Computed values

DFT-LDA gives 2H-GaP a unit-cell volume (4 atoms) of 80.26 Å³.
r2SCAN meta-GGA predicts that O1 Se2 Sn1 Sr1 [P2_12_12_1] has a unit cell volume of 546.3 Å³, a number of atoms in the cell of 20 and a volume per atom of 27.31 Å³.
HSE06 hybrid DFT predicts that In1 Lu1 O3 [R-3] has a unit cell volume (hexagonal axes, 30 atoms) of 396.3 Å³.
SG4 predicts that BaRhIrGa2 [I-4m2] has a unit cell volume of 197.3 Å³ and a number of atoms in the cell of 10.
DFT (PBE) gives ordered SiTe1.5S0.5 [C2] a volume of the conventional unit cell of 388.2 Å³ and a number of atoms in the cell of 12.
GFN1-xTB (tight binding) predicts that Pt [Fm-3m] has a cell volume (4 atoms) of 69.19 Å³.
DFT (PBEsol) predicts that Cu1 Mn1 Sb2 Y1 [I-4m2] (remark: not the ground state) has a cell volume V of 207.0 Å³ and a number of formula units Z of 2.
BEEF-vdW gives 1T-NbS2 [P-3m1] a unit-cell volume of 63.00 Å³ and a number of atoms in the cell of 3.
TM predicts that O4 Sn1 Zr1 [P2_1/c] has a volume of the unit cell (12 atoms) of 151.8 Å³.
r2SCAN meta-GGA gives Au2 Ge2 Sm1 [I4/mmm] a unit cell volume (Z = 2) of 201.2 Å³ and a volume per atom of 20.12 Å³.
PBE+U gives Au2 Na1 O12 V6 [P-3] a volume of the unit cell (21 atoms) of 238.1 Å³.
SCAN predicts that h-MgO has a unit cell volume (4 atoms) of 43.41 Å³.